First-principles data

Ba3Ag3Ga8 in Immm | DFT-r2SCAN | ε_2 at 0.5 eV excluding the intraband (Drude) term 40 | ε_2 at 0.75 eV excluding the intraband (Drude) term 35 | ε_2 at 1 eV excluding the intraband (Drude) term 27 | ε_2 at 1.25 eV excluding the intraband (Drude) term 29 | ε_2 at 1.5 eV excluding the intraband (Drude) term 29 | ε_2 at 2 eV excluding the intraband (Drude) term 24
Ni2PtSi in I4/mcm | DFT-r2SCAN | ε_2 at 0.5 eV excluding the intraband (Drude) term 59 | ε_2 at 0.75 eV excluding the intraband (Drude) term 42 | ε_2 at 1 eV excluding the intraband (Drude) term 46 | ε_2 at 1.25 eV excluding the intraband (Drude) term 44 | ε_2 at 1.5 eV excluding the intraband (Drude) term 36 | ε_2 at 2 eV excluding the intraband (Drude) term 30
Sc2HfIr5B2 in P4/mbm | DFT-r2SCAN | ε_2 at 3 eV excluding the intraband (Drude) term 19 | ε_2 at 5 eV excluding the intraband (Drude) term 13
Zr3Ag in Imm2 | DFT-r2SCAN | ε_2 at 0.5 eV excluding the intraband (Drude) term 80 | ε_2 at 0.75 eV excluding the intraband (Drude) term 75 | ε_2 at 1 eV excluding the intraband (Drude) term 53 | ε_2 at 1.25 eV excluding the intraband (Drude) term 44 | ε_2 at 1.5 eV excluding the intraband (Drude) term 28 | ε_2 at 2 eV excluding the intraband (Drude) term 24
Ba2SrSbO6 in Fm-3m | DFT-r2SCAN | ε_2 at 3 eV excluding the intraband (Drude) term 0.00 | ε_2 at 5 eV excluding the intraband (Drude) term 0.00
BaNiSi in P4/nmm | r2SCAN+rVV10 | ε_2 at 3 eV excluding the intraband (Drude) term 5.8 | ε_2 at 5 eV excluding the intraband (Drude) term 6.0
ScCrZn4 in F-43m | DFT-r2SCAN | ε_2 at 3 eV excluding the intraband (Drude) term 19 | ε_2 at 5 eV excluding the intraband (Drude) term 9.2
Y4GeSbSe2 in P2/m | r2SCAN+rVV10 | ε_2 at 0.5 eV excluding the intraband (Drude) term 2.5 | ε_2 at 0.75 eV excluding the intraband (Drude) term 0.52 | ε_2 at 1 eV excluding the intraband (Drude) term 1.2 | ε_2 at 1.25 eV excluding the intraband (Drude) term 4.6 | ε_2 at 1.5 eV excluding the intraband (Drude) term 7.1 | ε_2 at 2 eV excluding the intraband (Drude) term 9.2
Hf6VAs2 in P-62m | DFT-r2SCAN | ε_2 at 0.5 eV excluding the intraband (Drude) term 62 | ε_2 at 0.75 eV excluding the intraband (Drude) term 52 | ε_2 at 1 eV excluding the intraband (Drude) term 43 | ε_2 at 1.25 eV excluding the intraband (Drude) term 37 | ε_2 at 1.5 eV excluding the intraband (Drude) term 29 | ε_2 at 2 eV excluding the intraband (Drude) term 20
BaCaCu2Si2 in P-3m1 | DFT-r2SCAN | ε_2 at 3 eV excluding the intraband (Drude) term 3.6 | ε_2 at 5 eV excluding the intraband (Drude) term 6.1
WRu5 in Amm2 | DFT-r2SCAN | ε_2 at 0.5 eV excluding the intraband (Drude) term 140 | ε_2 at 0.75 eV excluding the intraband (Drude) term 66 | ε_2 at 1 eV excluding the intraband (Drude) term 46 | ε_2 at 1.25 eV excluding the intraband (Drude) term 42 | ε_2 at 1.5 eV excluding the intraband (Drude) term 40 | ε_2 at 2 eV excluding the intraband (Drude) term 45
SrInAl in Pnma | DFT-r2SCAN | ε_2 at 3 eV excluding the intraband (Drude) term 17 | ε_2 at 5 eV excluding the intraband (Drude) term 3.5
HfTiRh2 in Fm-3m | DFT-r2SCAN | ε_2 at 0.5 eV excluding the intraband (Drude) term 51 | ε_2 at 0.75 eV excluding the intraband (Drude) term 32 | ε_2 at 1 eV excluding the intraband (Drude) term 13 | ε_2 at 1.25 eV excluding the intraband (Drude) term 9.7 | ε_2 at 1.5 eV excluding the intraband (Drude) term 8.6 | ε_2 at 2 eV excluding the intraband (Drude) term 7.1
Er7Ni2Te2 in Imm2 | DFT-r2SCAN | ε_2 at 3 eV excluding the intraband (Drude) term 9.9 | ε_2 at 5 eV excluding the intraband (Drude) term 7.8
Au7Ge in Fm-3m | DFT-r2SCAN | ε_2 at 0.5 eV excluding the intraband (Drude) term 182 | ε_2 at 0.75 eV excluding the intraband (Drude) term 119 | ε_2 at 1 eV excluding the intraband (Drude) term 62 | ε_2 at 1.25 eV excluding the intraband (Drude) term 33 | ε_2 at 1.5 eV excluding the intraband (Drude) term 20 | ε_2 at 2 eV excluding the intraband (Drude) term 8.0
BaPd4SnP2 in P4/mmm | DFT-r2SCAN | ε_2 at 0.5 eV excluding the intraband (Drude) term 20 | ε_2 at 0.75 eV excluding the intraband (Drude) term 25 | ε_2 at 1 eV excluding the intraband (Drude) term 23 | ε_2 at 1.25 eV excluding the intraband (Drude) term 22 | ε_2 at 1.5 eV excluding the intraband (Drude) term 27 | ε_2 at 2 eV excluding the intraband (Drude) term 12